Within G₀W₀@r2SCAN, before the exciton, Mg4ZnO5 (C2/m) is found to have a calculated band gap by G0W0, before the exciton of 6.48 eV.
double perovskite Ba2InSbO6 was studied in G₀W₀@r2SCAN, before the exciton, where its calculated band gap by G0W0, before the exciton equals 3.09 eV.
Within G₀W₀@r2SCAN, before the exciton, ZnCN2 (zinc cyanamide) (I-42d) is found to have a calculated band gap by G0W0, before the exciton of 5.63 eV.